{"compound": "Ni6IrZn2", "space_group": "C2/m, #12", "system": "Ir-193 Mossbauer data", "method": "r²SCAN", "Ir Mössbauer shift δ (w.r.t. Ir metal) [mm/s]": 1.27}
{"compound": "BaSrNiIr", "space_group": "R3m, #160", "system": "Ir-193 Mossbauer data", "method": "r2SCAN+rVV10", "Ir Mössbauer shift δ (w.r.t. Ir metal) [mm/s]": 2.17}